DFT results

PET-OMat-S (machine-learned potential) run on A15 GaMo₃ (#223) finished: unit cell volume = 121.9 Å³, number of atoms in the cell = 8
GGA-PBEsol run on ZnMnPd6 (P4/mmm) finished: unit cell volume = 113.8 Å³, number of atoms in the cell = 8, volume per atom = 14.22 Å³
r²SCAN run on AcO₆OsRa₂ (#225) finished: cell volume (Z = 4) = 679.6 Å³
r²SCAN+D3(BJ) run on InSe (#12) (remark: doubtful: it relaxed to a cell whose proportions differ from the given one's by over 8%) finished: unit cell volume (Z = 4) = 214.8 Å³, volume per atom = 26.84 Å³
PET-OMat-S+D3(BJ) (machine-learned potential) run on S₄Se₂Sn₃ (#2) finished: volume of the conventional unit cell = 214.1 Å³, number of formula units Z = 1
r²SCAN+rVV10 run on P₂Ru₂Se (#4) finished: volume of the unit cell = 610.8 Å³, number of atoms in the cell = 40
GGA-PBEsol run on GeSi₇ (#115) finished: unit-cell volume = 162.8 Å³, number of formula units Z = 1
GGA-PBE run on Br₂CsK (#166) finished: unit cell volume (hexagonal axes) = 523.3 Å³, number of atoms in the cell = 12
r²SCAN+rVV10 run on BrHTeU (#160) finished: unit-cell volume (hexagonal axes) = 291.0 Å³, number of formula units Z = 3
vdW-DF2 run on SbF3 (Ama2) finished: conventional cell volume = 276.6 Å³, number of atoms in the cell = 16
r²SCAN-L run on BaSr2Ag3O6 (C2/m) finished: cell volume V = 374.8 Å³, number of formula units Z = 2
HSE run on NbRuIr (P63/mmc) finished: unit-cell volume (Z = 2) = 90.63 Å³
r²SCAN+rVV10 run on As₂LaTh (#166) finished: volume of the unit cell (hexagonal axes, Z = 3) = 336.6 Å³
GGA-PBEsol run on C₈Si₅Ta₃ (#156) finished: conventional cell volume (16 atoms) = 187.9 Å³
r²SCAN run on TiSn3S6Se2 (C2) finished: volume of the unit cell = 570.4 Å³, number of formula units Z = 2
r²SCAN run on YTaO4 (Cmc21) finished: unit cell volume (24 atoms) = 315.7 Å³, volume per atom = 13.16 Å³
PET-MAD-S 1.6 (machine-learned potential) run on gamma-AlTi (#123) finished: unit cell volume (Z = 1) = 32.19 Å³
PET-MAD-S 1.6 (machine-learned potential) run on cinnabar-type HgSe finished: volume of the conventional unit cell (6 atoms) = 167.8 Å³
PBE+D3(BJ) run on B₅InP₆ (#189) finished: cell volume V = 202.6 Å³, number of formula units Z = 1
HSE run on BrF₃PdRb₂ (#38) finished: unit-cell volume (14 atoms) = 333.2 Å³
GGA-PBEsol run on In2Ga5P7 (R3m) finished: cell volume (hexagonal axes, Z = 3) = 905.2 Å³
MACE-MPA-0 (machine-learned potential) run on Hg₂STe₃Zn₂ (#160) finished: conventional cell volume (hexagonal axes) = 739.4 Å³, number of formula units Z = 3
r²SCAN run on Sc3CoPd (Fmmm) finished: unit cell volume (Z = 8) = 737.6 Å³, volume per atom = 18.44 Å³
HSE run on HLuO₂ (#11) finished: conventional cell volume (8 atoms) = 83.76 Å³